Formula & Space group & System & Functional & Remark & Result & experiment \\
\hline
Al4As2S3 & Pca21 & - & r²SCAN & - & volume 22.7 Å³/atom & - \\
NaCrW2O8 & P2/c & - & r2SCAN+U & - & formation energy -2.28 eV/atom & - \\
amorphous Ge22S78 (at.%) & - & - & r2SCAN+rVV10 & a learned potential made the glass & mean Born charge (Ge) 2.40 e; mean Born charge (S) -0.68 e & - \\
Au2Cu2In & C2/m & - & SevenNet-l3i5 (machine-learned potential) & - & formation energy -0.07 eV/atom & - \\
tetragonal CZTSe(100) with an α-Al(100) overlayer & - & - & r2SCAN+rVV10 & this method failed a lab check: work of separation & work of separation 1.26 J/m² & - \\
V2MoRh & Fm-3m & - & r2SCAN+SOC & - & volume 13.8 Å³/atom & - \\
Tl3Ca2USe6 & C2/m & - & r2SCAN+rVV10 & - & field gradient Vzz (Ca) 0.62 ×10²¹ V/m²; field gradient's asymmetry (Ca) 0.53; quadrupole coupling size (Ca) 0.612 MHz; highest NQR line (Ca) 0.127 MHz & - \\
alpha-tetrafluoromethane & - & at 6 GPa & mBEEF & - & theoretical band gap 11.35 eV & - \\
BaPtGeO6 & P312 & - & HSE & - & sizes of the largest moments within atomic spheres (Pt) 0.59 μB; sizes of the largest moments within atomic spheres (O) 0.18 μB & - \\
Cs2NaZrOF5 & I4mm & - & HSE & - & theoretical least direct gap 6.72 eV; theoretical band gap with spin-orbit coupling 6.70 eV & - \\
rhombohedral BaBiO3 & R-3 & +1.5% biaxial strain in the (11-20) plane & PET-MAD-S 1.6 (machine-learned potential) & - & mean in-plane stress, positive in tension 1.912 GPa & - \\
Ba2MgGa2 & Immm & - & r²SCAN & - & quadrupole coupling size (Mg) 13.5 MHz; highest NQR line (Mg) 3.74 MHz; field gradient Vzz (Ga) 3.83 ×10²¹ V/m²; field gradient's asymmetry (Ga) 0.24; quadrupole coupling size (Ga) 15.8 MHz; highest NQR line (Ga) 7.99 MHz & - \\
rhombohedral barium titanate (11-20) with a tetragonal copper gallium diselenide (110) overlayer & - & - & r2SCAN+rVV10 & - & work of separation 1.05 J/m²; shortest distance across 1.89 Å; interface dipole 1.66 eV & - \\
indium oxyhydroxide (InO(OH)) & P213 & - & r²SCAN & - & shear modulus 76.4 GPa; Young's modulus 197 GPa; Poisson ratio 0.29; density 6.44 g/cm³; hydrostatic bulk modulus 155 GPa; universal anisotropy index 0.01 & InO(OH) (Pmn21): density = 6.25 g/cm³ (X-ray density) \\
Zn2Zr3O8 & P63mc & - & r²SCAN & - & magnetic moment 0.00 μB/atom & - \\
K5AuAs2 & P63/mmc & - & r2SCAN+rVV10 & - & energy above hull 0.0 meV/atom; cohesive energy 2.37 eV/atom; density 3.36 g/cm³; formation energy with spin-orbit coupling -0.550 eV/atom & - \\